DFT results

first-order quasi-harmonic phonons in HSE06 (with r²SCAN's k-mesh correction) predicts that alpha-Al2O3 [R-3c] has an α_L (directional avg., 300 K, HSE06) of 5.6 ppm/K, a HSE06 average coefficient of linear thermal expansion between 300 and 1000 K of 7.6 ppm/K, a Grüneisen γ (300 K, HSE06) of 1.35, a (∂P/∂T)_V at 300 K (HSE06) of 4.17 MPa/K, a Reuss bulk modulus B_R at 300 K (HSE06) of 248.4 GPa and a constant-pressure heat capacity C_p at 300 K (HSE06) of 80.0 J/(mol K). In experiments on Al2O3 (R-3c), the linear thermal expansion coefficient is 6.7 10⁻⁶/K (sapphire), the Grüneisen parameter is 1.32 (α, rhombohedral, high-temperature value, thermal expansion), the bulk modulus is 254 GPa (corundum (α), 300 K, ruby, 0.05 mol% Cr3+, to 9 GPa) and the heat capacity is 77 J/(mol K) (sapphire, 298 K).